{"compound": "cubic barium oxide", "space_group": "F-43m", "method": "PBEsol", "mean electronic relative permittivity": 3.883, "long-wavelength refractive index (mean over directions)": 1.970, "birefringence (extraordinary less ordinary index)": 0.000, "experiment": "BaO (Fm-3m): electronic permittivity 3.9 (from n squared), refractive index 1.98 (at 589 nm, made by fusion)"}
{"compound": "cubic intermetallic Mg24Zr5", "space_group": "I-43m", "method": "r2SCAN", "states at the Fermi level [per eV per atom]": 0.48}
{"compound": "hexagonal intermetallic Ca2IrGa3", "space_group": "P63/mmc", "method": "r2SCAN", "volume [Å³ per atom]": 18.8}
{"compound": "triclinic MgCdZn2Si3As6S", "space_group": "P1", "method": "r2SCANh", "calculated least direct gap [eV]": 2.35, "density [g/cm³]": 4.42}
{"compound": "cubic Pd16S7(110) on an orthorhombic ThSe2(100) substrate", "method": "r2SCAN+rVV10 with HSE06 band edges", "remark": "this method failed a lab check: a barrier's change between two metals on one substrate", "electron barrier [eV]": 0.104, "hole barrier [eV]": 0.947}
{"compound": "orthorhombic yttrium zirconium oxide (Y2ZrO5)", "space_group": "Pnma", "system": "hole transport", "method": "r2SCAN + spin-orbit coupling", "Seebeck coefficient at 900 K (doping 1e+18 per cm³) [μV/K]": 759, "Seebeck coefficient at 900 K (doping 1e+19 per cm³) [μV/K]": 561, "Seebeck coefficient at 900 K (doping 1e+20 per cm³) [μV/K]": 365, "Seebeck coefficient at 900 K (doping 1e+21 per cm³) [μV/K]": 182}
{"compound": "monoclinic barium tungsten fluoride (Ba2WF8)", "space_group": "C2/m", "method": "r2SCAN+U", "site moments (W) [μB]": 0.91}
{"compound": "V2WO8", "space_group": "Cm", "system": "holes", "method": "r2SCAN + spin-orbit coupling", "Seebeck coefficient at 300 K (doping 1e+18 per cm³) [μV/K]": 654, "Seebeck coefficient at 300 K (doping 1e+19 per cm³) [μV/K]": 456, "Seebeck coefficient at 300 K (doping 1e+20 per cm³) [μV/K]": 261, "Seebeck coefficient at 300 K (doping 1e+21 per cm³) [μV/K]": 98}
{"compound": "(1 1 0)-oriented cubic silver astatide surface", "space_group": "F-43m", "system": "t_film = 11.7 Å", "method": "PBEsol", "surface energy [J/m²]": 0.08}
{"compound": "VPd2Ag", "space_group": "P4/mmm", "method": "MS1", "volume [Å³ per atom]": 14.8}
{"compound": "orthorhombic Cr2ZrSbO8", "space_group": "Cmmm", "method": "r2SCAN+U", "elastic constant (C11) [GPa]": 480, "elastic constant (C12) [GPa]": 20.1, "elastic constant (C13) [GPa]": 116, "elastic constant (C22) [GPa]": 421, "elastic constant (C23) [GPa]": 177, "elastic constant (C33) [GPa]": 458}
{"compound": "orthorhombic potassium iron oxide (K5FeO4)", "space_group": "Pbca", "method": "r2SCAN+U shifted to the HSE06 gap", "refractive index at 589 nm (along a)": 1.75, "refractive index at 589 nm (along b)": 1.74, "refractive index at 589 nm (along c)": 1.76}
{"compound": "rhombohedral nickel zirconium oxide (NiZrO3)", "space_group": "R-3", "method": "rigid-ion Morse (force field)", "remark": "without LO-TO splitting", "highest zone-center phonon frequency [cm⁻¹]": 789}
{"compound": "orthorhombic scandium(III) sulfide", "space_group": "Pnma", "method": "r2SCAN", "energy above hull [meV/atom]": 93, "cohesive energy [eV/atom]": 5.49, "density [g/cm³]": 3.11, "experiment": "Sc2S3 (Fddd): cohesive energy 5.71 eV per atom (heats of formation), density 2.897 g/cm³ (directly measured density)"}
{"compound": "orthorhombic intermetallic CrNi5", "space_group": "Cmmm", "method": "HISS", "remark": "doubtful", "volume [Å³ per atom]": 13.0}
{"compound": "YAgTe2", "space_group": "P-421m", "method": "HSE06 + spin-orbit coupling", "undoped Seebeck coefficient with scattering by density of states (900 K) [μV/K]": 412}
{"compound": "orthorhombic Hg2CdTe2S", "space_group": "Cmc21", "system": "absolute temperature 300 K", "method": "r2SCAN+rVV10", "lattice thermal conductivity (a) [W/(m K)]": 0.39, "lattice thermal conductivity (b) [W/(m K)]": 0.40, "lattice thermal conductivity (c) [W/(m K)]": 0.50}
{"compound": "monoclinic Na2BCl5", "space_group": "Cm", "method": "r2SCAN+rVV10", "electron mass (at 4° from c) [m_e]": 9.4, "electron mass (along b) [m_e]": 11, "electron mass (at 4° from the normal to the bc plane) [m_e]": 28}
{"compound": "Ca2Hf3O8", "space_group": "C2/m", "method": "r2SCAN0", "remark": "without LO-TO splitting", "highest zone-center phonon frequency [cm⁻¹]": 681}
{"compound": "rhombohedral barium molybdenum oxide (Ba3MoO6)", "space_group": "R-3", "system": "absolute temperature 300 K", "method": "r2SCAN", "lattice thermal conductivity (a) [W/(m K)]": 2.8, "lattice thermal conductivity (b) [W/(m K)]": 2.8, "lattice thermal conductivity (c) [W/(m K)]": 2.4}
{"compound": "hexagonal Hg3AsS4Cl", "space_group": "P63mc", "system": "absolute temperature 300 K", "method": "r2SCAN+rVV10", "cubic forces at classical thermal displacements percent of harmonic": 21, "four phonon percent of heat carrying phonons scattering": 40, "tunnelling percent of conductivity": 22}
{"compound": "cubic strontium indium nitride (Sr3InN)", "space_group": "Pm-3m", "method": "r2SCAN+rVV10", "field gradient Vzz (Sr) [×10²¹ V/m²]": -19.6, "field gradient's asymmetry (Sr)": 0.00, "quadrupole coupling size (Sr) [MHz]": 145, "highest NQR line (Sr) [MHz]": 24.1, "field gradient Vzz (In) [×10²¹ V/m²]": 12.0, "field gradient's asymmetry (In)": 0.00}
{"compound": "monoclinic nickel copper gold sulfide (Ni2CuAuS8)", "space_group": "C2/m", "method": "r2SCAN+rVV10", "density [g/cm³]": 5.056, "mean distance to the nearest neighbour [Å]": 2.189, "lattice constant a [Å]": 9.020, "lattice constant b [Å]": 6.905, "lattice constant c [Å]": 7.955, "β of the conventional cell [°]": 122.8}
{"compound": "alpha-aluminum oxide", "space_group": "R-3c", "system": "Mg–Ge complex (Mg(Al)–Ge(Al))", "method": "PBE0", "transition level above valence band (+1/0) [eV]": 0.57, "transition level above valence band (0/-2) [eV]": 6.47}
{"compound": "rhombohedral barium bismuth niobium oxide (Ba2BiNbO6)", "space_group": "R-3", "system": "electron transport", "method": "r2SCAN + spin-orbit coupling", "Seebeck coefficient at 900 K (doping 1e+18 per cm³) [μV/K]": -675, "Seebeck coefficient at 900 K (doping 1e+19 per cm³) [μV/K]": -477, "Seebeck coefficient at 900 K (doping 1e+20 per cm³) [μV/K]": -284, "Seebeck coefficient at 900 K (doping 1e+21 per cm³) [μV/K]": -118}
{"compound": "MoMnRhGe", "space_group": "F-43m", "method": "r2SCAN + spin-orbit coupling", "orbital moments (spins along a, Mo) [μB]": 0.007, "orbital moments (spins along a, Mn) [μB]": 0.018, "orbital moments (spins along a, Rh) [μB]": -0.006}
{"compound": "cubic cesium thallium chromium iodide (Cs2TlCrI6)", "space_group": "Fm-3m", "method": "r2SCAN+U+rVV10", "mean electron effective mass [electron masses]": 4.80}
{"compound": "monoclinic YAu2(SO4)4", "space_group": "C2/m", "system": "absolute temperature 300 K", "method": "r2SCAN", "median free path (heat carriers) [nm]": 13, "median speed (heat carriers) [km/s]": 2.3, "median lifetime (heat carriers) [ps]": 5.6}
{"compound": "cubic barium copper fluoride (Ba4Cu6F19)", "space_group": "I23", "method": "r2SCAN+U", "volume [Å³ per atom]": 14.3}
{"compound": "monoclinic zirconium iron arsenide (Zr3Fe4As4)", "space_group": "Pm", "method": "r2SCAN", "shear modulus [GPa]": 62.5, "Young's modulus [GPa]": 159, "Poisson ratio": 0.27, "density [g/cm³]": 7.11, "hydrostatic bulk modulus [GPa]": 117, "universal anisotropy index": 0.50}
{"compound": "monoclinic CaAu2(SO4)4", "space_group": "C2/m", "system": "hole transport", "method": "r2SCAN + spin-orbit coupling", "remark": "The holes are so heavy that they may hop rather than move in bands, which the calculation assumes", "Seebeck coefficient at 600 K (doping 1e+18 per cm³) [μV/K]": 796, "Seebeck coefficient at 600 K (doping 1e+19 per cm³) [μV/K]": 598, "Seebeck coefficient at 600 K (doping 1e+20 per cm³) [μV/K]": 399, "Seebeck coefficient at 600 K (doping 1e+21 per cm³) [μV/K]": 197}
{"compound": "orthorhombic Sc3GeSe2", "space_group": "Immm", "method": "r2SCAN", "mean Bader charge (Sc) [e]": 1.62, "mean Bader charge (Ge) [e]": -1.94, "mean Bader charge (Se) [e]": -1.46}